tetragonal In1 Ir4 Sn3 Y2 in P4̄m2
functional: DFT-r2SCAN
electric field gradient Vzz at Y: 3.35 ×10²¹ V/m²
quadrupole asymmetry parameter for yttrium: 0.11
electric field gradient Vzz at In: -5.49 ×10²¹ V/m²
quadrupole asymmetry parameter for indium: 0.00
modulus of the indium nuclear quadrupole coupling e²Qq/h: 102 MHz
highest pure quadrupole resonance frequency of indium: 17.1 MHz

CdGeN2 in I-42d, In on Cd's site
functional: DFT-HSE06
(+/0) level relative to the valence band maximum: 2.01 eV
(+/0) level's depth below the conduction band minimum: 0.02 eV

orthorhombic Fe1 Pb1 Sn1 in Ima2, ferromagnetic (001) planes stacked antiferromagnetically
functional: HISS
magnetic moment per atom: 0.00 Bohr magnetons per atom

La4N2Te3 in C2/m
functional: r²SCAN+rVV10
elastic stiffness C11: 65.5 GPa
elastic stiffness C12: 35.1 GPa
elastic stiffness C13: 34.3 GPa
elastic stiffness C22: 91.6 GPa
elastic stiffness C23: 25.4 GPa
elastic stiffness C33: 91.9 GPa